{"formula": "CsAcVS₄", "sg": "P2₁/m, #11", "xc": "r2SCAN+rVV10", "electron effective mass at 7° from the a axis [mₑ]": 22}
{"formula": "MgScSe₂", "sg": "R3̄m, #166", "xc": "PBEsol", "ρ × λ (directional average) [10⁻¹⁶ Ω m²]": 17.54, "ab-plane ρ × λ [10⁻¹⁶ Ω m²]": 15.27, "ρ0 × λ (∥ c) [10⁻¹⁶ Ω m²]": 24.96, "ν (Hill average)": 0.252, "speed of sound (longitudinal, polycrystalline) [km/s]": 5.307, "polycrystalline transverse sound velocity [km/s]": 3.057}
{"formula": "Sr₃As₂F", "sg": "C2/c, #15", "xc": "r2SCAN+rVV10", "electron effective mass m* [mₑ]": 1.50}
{"formula": "Rb₂GeF₆", "sg": "P6₃mc, #186", "xc": "r²SCAN", "formation energy per atom [eV per atom]": -3.00}
{"formula": "HfTa₃N₆", "sg": "P2₁/m, #11", "xc": "r²SCAN", "rigidity modulus [GPa]": 150, "E-modulus [GPa]": 386, "ν": 0.29, "theoretical density [g cm⁻³]": 12.3, "hydrostatic bulk modulus [GPa]": 299, "universal anisotropy factor AU": 0.24}
{"formula": "Sm₅Ir₂", "sg": "C2/c, #15", "xc": "r²SCAN", "ωp [eV]": 2.08, "square root of the mean-square Fermi velocity [×10⁵ m/s]": 2.20, "ρ0λ product [×10⁻¹⁶ Ω m²]": 27.0, "ωp,min [eV]": 1.90, "max. plasma freq. [eV]": 2.17, "product of bulk resistivity and mean free path (ρ0λ) along the optimal axis [×10⁻¹⁶ Ω m²]": 25.0}
{"formula": "Sr₅Bi₃O₁₂", "sg": "P1̄, #2", "xc": "r²SCAN", "bulk modulus [GPa]": 112}
{"formula": "amorphous Al–Si–B–O (20.4 at.% Al, 14.8 at.% Si, 1.9 at.% B and 63 at.% O)", "xc": "r2SCAN+rVV10", "remark": "a learned potential made the glass", "phonon heat capacity Cv(500 K) in the harmonic approximation [J/g·K]": 1.00, "phonon heat capacity Cv(600 K) in the harmonic approximation [J/g·K]": 1.06}